Crystal & Symmetry & System & Functional & Remark & Electronic heat capacity coefficient [mJ/(mol K²)] \\
\hline
orthorhombic RuCo$_4$Cu$_3$ & Pmmm, orthorhombic & - & PBEsol+DMFT & - & 80.16 \\
Y2AlCo3 & R-3m & on the lattice of Y2FeCo3 & PBEsol+DMFT & - & 17.220 \\
hexagonal NbMo$_2$Se$_4$Te$_2$ & P$\bar{6}$m2, hexagonal & -0.8% uniaxial strain along [11-20] & PBEsol+DMFT & - & 21.942 \\
cubic NbCoNiAl & F$\bar{4}$3m, cubic & +2% uniaxial strain along [111] & PBEsol+DMFT & - & 18.008 \\
hexagonal Zr$_2$FeAl$_3$ & P6$_3$/mmc, hexagonal & - & PBEsol+DMFT & not the ground state & 23.046 \\
TiFeCoSi & F-43m & on the lattice of CrFeCoSi & PBEsol+DMFT & - & 18.804 \\
tetragonal Ru$_4$Al$_3$Ge & P4/mmm, tetragonal & on the lattice of Fe4Al3Ge & PBEsol+DMFT & - & 11.440 \\
tetragonal YNi$_2$Ga$_2$C & P4/mmm, tetragonal & - & PBEsol+DMFT & - & 6.024 \\
tetragonal RhNi$_4$ & I4/m, tetragonal & (110)-oriented surface, 7.9 Å film & PBEsol+DMFT & - & 60.90 \\
Ca2RuO4 & Cmce & at 16 GPa & PBEsol+DMFT & - & 46.802 \\
V2WIn & P4/mmm & - & PBEsol+DMFT & - & 12.664 \\
trigonal CoNi$_4$Al$_5$ & P3m1, trigonal & at 4 GPa & PBEsol+DMFT & - & 21.99 \\